Simulation summary

formula  space group  case  method  result
La₂Au₄InSn₃  P4̄m2, tetragonal  -  r2SCAN meta-GGA  La 5d electron count per atom (filled states) 2.1; barycentre of the filled part of the La 5d band referenced to the Fermi energy -2.33 eV; La 4f electron count per atom (filled states) 0.2; barycentre of the filled part of the La 4f band referenced to the Fermi energy -1.60 eV; Au 5d electron count per atom (filled states) 9.6; barycentre of the filled part of the Au 5d band referenced to the Fermi energy -5.18 eV
Ba₂AuIn₄Ga₃  P4̄m2, tetragonal  -  r2SCAN meta-GGA  D(EF) with spin-orbit interaction 0.36 per eV per atom
Gd₂CuPo₂O₆(SO₄)₂  P1̄, triclinic  -  r2SCAN+U  computed smallest direct gap 2.64 eV; computed Eg (with SOC) 2.56 eV
InSb₂Te₄  -  2D sheet  r2SCAN meta-GGA  vacuum work function 4.63 eV